Calculated properties

- triclinic La22YThOTe46 (space group P1): r²SCAN density ρ 6.65 g cm⁻³, energy above the lowest-energy combination of other phases 49 meV per atom, E_coh per atom 4.51 eV per atom, DOS at the Fermi level 0.11 per eV per atom
- monoclinic Ag2BiCu4O8 (space group P2/c): r²SCAN density ρ 7.05 g cm⁻³, energy above the lowest-energy combination of other phases 75 meV per atom, E_coh per atom 3.72 eV per atom, DOS at the Fermi level 0.20 per eV per atom
- triclinic YBi3Mg10O16 (space group P1): r²SCAN density ρ 5.60 g cm⁻³, energy above the lowest-energy combination of other phases 71 meV per atom, E_coh per atom 5.01 eV per atom
- monoclinic B7Se3 (space group C2/m): r2SCAN+rVV10 density ρ 3.68 g cm⁻³, energy above the lowest-energy combination of other phases 156 meV per atom, E_coh per atom 5.27 eV per atom
- monoclinic Ti3O5 (space group C2/m): r²SCAN density ρ 4.28 g cm⁻³, energy above the lowest-energy combination of other phases 4 meV per atom, DOS at the Fermi level 0.25 per eV per atom; vs measured: density 4.24 g/cm³ (298 K)
- amorphous Fe0.65B0.2Zr0.15: r²SCAN (remark: a learned potential made the glass) density ρ 7.153 g cm⁻³, formation energy relative to the pure elements -0.037 eV per atom
- Y3InN4 (space group P2/m): r²SCAN density ρ 6.11 g cm⁻³, energy above the lowest-energy combination of other phases 99 meV per atom, E_coh per atom 5.63 eV per atom
- amorphous Si0.65Ta0.13Y0.12Al0.1O1.96: a learned potential density ρ 3.271 g cm⁻³, total atom concentration 67.365 atoms/nm³, mean cation coordination number 4.440
- orthorhombic Mg3SSeTe (space group Imm2): r²SCAN density ρ 3.164 g cm⁻³, mean NN distance 2.567 angstrom, a 4.279 angstrom, cell length b 4.282 angstrom, lattice constant c 17.85 angstrom, average nearest-neighbor distance at the 4-coordinate Mg site 2.611 angstrom
- rhombohedral Ba3Sc4O9 (space group R-3): GGA-PBEsol density ρ 5.388 g cm⁻³, mean NN distance 2.185 angstrom, a 5.757 angstrom, lattice constant c 23.70 angstrom, average distance from the Ba site to its first coordination shell 2.740 angstrom
- rhombohedral Zr2TiN2 (space group R-3m): r²SCAN density ρ 6.40 g cm⁻³, energy above the lowest-energy combination of other phases 124 meV per atom, E_coh per atom 6.65 eV per atom, DOS at the Fermi level 0.49 per eV per atom
- triclinic Au2ScRuO6 (space group P-1): r²SCAN density ρ 7.91 g cm⁻³, energy above the lowest-energy combination of other phases 47 meV per atom, E_coh per atom 4.77 eV per atom, DOS at the Fermi level 0.16 per eV per atom